We ran DFT-HSE06 on AgCNTe (R3m) and found that its net magnetization is 0.00 μB/atom.
We ran r²SCAN+rVV10 on Na₅Al₃₂Ge₄ (P4mm) (remark: the magnetic order is undecided) and found that its net magnetization is 0.02 μB/atom.